Computed values

DFT (r2SCAN) predicts that Hf4ZnN2 (Cmcm, #63) has a bulk modulus K of 192 GPa.
r2SCAN+rVV10 predicts that cubic IrAs3 (100) covered by tetragonal V8N (100) has a minimum distance across the interface d_min of 2.40 Å.
r2SCAN shifted to the HSE06 gap predicts that K2Cu2ThS4 (C2/m, #12) has a theoretical offset of the absorption onset above the band gap of 0.47 eV, an absorption threshold for vertical transitions at α = 10 μm⁻¹ of 3.47 eV, a coefficient of direct absorption for 589 nm light of 0.24 per μm and a η_max of an ideal 0.5 μm thick solar cell (direct transitions only) of 11.6 %.
DFT (r2SCAN) gives LaFeSiN (P4/nmm, #129) a volume-normalised absorption cross-section of a small spherical particle in water over 400–700 nm of 15 μm²/μm³ and a volume-normalised absorption cross-section of a small spherical particle in water over 700–1350 nm of 7.4 μm²/μm³.
DFT (r2SCAN) predicts that Ca3TaO6 (R-3, #148) (remark: has imaginary modes; without LO-TO splitting) has a highest phonon wavenumber at q = 0 (without LO–TO splitting) of 742 cm^-1.
r2SCAN+rVV10 shifted to the HSE06 gap predicts that K3LaCe2S6 (C2/m, #12) has an absorption threshold for vertical transitions at α = 1 μm⁻¹ of 3.03 eV, a theoretical offset of the absorption onset above the band gap of 0.05 eV, an absorption threshold for vertical transitions at α = 10 μm⁻¹ of 5.41 eV, a coefficient of direct absorption for 589 nm light of 0.00 per μm and a η_max of an ideal 0.5 μm thick solar cell (direct transitions only) of 3.7 %.
r2SCAN+rVV10 gives CrRuO5 (Pnma) a mean atomic volume of 12.7 Å³/atom.
hybrid DFT (HSE06) predicts that the (100) surface of BaGa2B2O7 (Cmcm) (ending in half a plane of BaO over B, from the bulk band edges) has an E_vac − E_VBM of 6.87 eV.
r2SCAN+U gives U2I6Br (P1, #1) a net magnetic moment μ of 0.56 μB/atom.
r2SCAN+D4 gives C16H15 (P-1, #2) (at 1 GPa) (remark: doubtful: the cell isn't fully relaxed) a mean atomic volume of 8.1 Å³/atom.
r2SCAN+rVV10 gives BiCuTe2 (Pnma, #62) a centre of gravity of the occupied Te 5s states with respect to the top of the valence band of -11.42 eV, a tellurium 5p occupation number per atom of 4.5 and a centre of gravity of the occupied Te 5p states with respect to the top of the valence band of -3.03 eV.
hybrid DFT (HSE06) predicts that the P 2p3/2 level in ordered InAs0.875P0.125 (F-43m, #216) has a BE relative to the VBM of 128.01 eV.
r2SCAN+U+rVV10 predicts that Sr2CrO3Br (P4/nmm, #129) has a net magnetic moment μ of 0.00 μB/atom.
HSE06+SOC gives conduction electrons in Mg2ZnP2 (P3m1, #156) a largest ratio of power factor to scattering time at 300 K of 16 ×10¹⁰ W/(m K² s), a largest ratio of power factor to scattering time at 600 K of 50 ×10¹⁰ W/(m K² s) and a largest ratio of power factor to scattering time at 900 K of 91 ×10¹⁰ W/(m K² s).
DFT (r2SCAN) gives TiRuIr6 (P4/mmm, #123) an avg. Bader vol. (Ti) of 8.3 Å^3, an avg. Bader vol. (Ru) of 12.4 Å^3 and an avg. Bader vol. (Ir) of 15.5 Å^3.
r2SCAN0 gives Tm2S3 (Ia-3) (on the r2SCAN structure) (remark: 4f levels left out) a theoretical E_g (direct) of 4.12 eV.